Computed values

Task: estimate the r²SCAN+U result for double perovskite WFeLaNaO6.
Answer: C44 45.3 GPa, C55 50.9 GPa, C66 61.6 GPa, C15 14.3 GPa, C25 -0.8 GPa and C35 7.0 GPa

Q: What does r²SCAN+rVV10 give for orthorhombic BiSnAu2 [#59]?
A: The C11 is 112 GPa, the C12 is 68.1 GPa, the C13 is 85.8 GPa, the C22 is 165 GPa, the C23 is 69.3 GPa and the C33 is 115 GPa.

Q: What does r²SCAN+rVV10 give for C15H8ClFO2 [P-1]?
A: The C45 is 0.9 GPa, the C46 is 0.2 GPa and the C56 is -2.6 GPa.

Q: What does DFT (r2SCAN) give for orthorhombic OsEr3 [#62]?
A: The C44 is 29.9 GPa, the C55 is 45.1 GPa and the C66 is 41.1 GPa.